DFT results

Formula; Symmetry; Theory; Result
Sc2NiRhIn4; Amm2; r²SCAN; "Vzz(Ni) -1.75 ×10²¹ V/m²; nickel electric field gradient (EFG) asymmetry parameter 0.68; unsigned quadrupole coupling constant (QCC) of Ni 6.86 MHz; highest zero-field quadrupole resonance frequency of the Ni nuclei 3.69 MHz; Vzz(Rh) -2.04 ×10²¹ V/m²; rhodium electric field gradient (EFG) asymmetry parameter 0.86"
ScWFe4; F-43m; r²SCAN; "Vzz(Sc) 0.00 ×10²¹ V/m²; Vzz(W) 0.00 ×10²¹ V/m²; Vzz(Fe) -5.79 ×10²¹ V/m²; iron electric field gradient (EFG) asymmetry parameter 0.00"
Ti3MoPd; Cmcm; r²SCAN; "Vzz(Mo) -2.01 ×10²¹ V/m²; molybdenum electric field gradient (EFG) asymmetry parameter 0.45; unsigned quadrupole coupling constant (QCC) of Mo 1.07 MHz; highest zero-field quadrupole resonance frequency of the Mo nuclei 0.310 MHz; Vzz(Pd) 2.75 ×10²¹ V/m²; palladium electric field gradient (EFG) asymmetry parameter 0.22"
Ba3VO5; I4/mcm; r²SCAN+U; "Vzz(V) 6.51 ×10²¹ V/m²; vanadium electric field gradient (EFG) asymmetry parameter 0.00; unsigned quadrupole coupling constant (QCC) of V 8.19 MHz; highest zero-field quadrupole resonance frequency of the V nuclei 1.75 MHz"
Na3CrPu2Se6; C2/m; r²SCAN; "Vzz(Cr) -0.65 ×10²¹ V/m²; chromium electric field gradient (EFG) asymmetry parameter 0.76; unsigned quadrupole coupling constant (QCC) of Cr 2.37 MHz; highest zero-field quadrupole resonance frequency of the Cr nuclei 1.29 MHz"
La3Sb3N; C2/m; r²SCAN+rVV10; "Vzz(N) 0.80 ×10²¹ V/m²; nitrogen electric field gradient (EFG) asymmetry parameter 0.74; unsigned quadrupole coupling constant (QCC) of N 0.396 MHz; highest zero-field quadrupole resonance frequency of the N nuclei 0.370 MHz"
BaPd4Ga6; P-6m2; r²SCAN; "Vzz(Ba) -5.01 ×10²¹ V/m²; barium electric field gradient (EFG) asymmetry parameter 0.00; unsigned quadrupole coupling constant (QCC) of Ba 28.6 MHz; highest zero-field quadrupole resonance frequency of the Ba nuclei 14.3 MHz"
CaPdTeO6; P-31c; r²SCAN; "Vzz(Ca) -1.73 ×10²¹ V/m²; calcium electric field gradient (EFG) asymmetry parameter 0.00; unsigned quadrupole coupling constant (QCC) of Ca 1.70 MHz; highest zero-field quadrupole resonance frequency of the Ca nuclei 0.365 MHz; Vzz(Te) 5.64 ×10²¹ V/m²; tellurium electric field gradient (EFG) asymmetry parameter 0.00"